Simulation summary

## MgInMoF6 (space group P-31c)
r2SCAN+U results
volume dependence of the magnetic moment, ∂ln m/∂ln V: 0.01
bulk modulus (K): 34.9 GPa

## Ti$_{8}$S$_{3}$ (space group C2/m, monoclinic)
r²SCAN results
volume dependence of the magnetic moment, ∂ln m/∂ln V: 4.87
bulk modulus (K): 145 GPa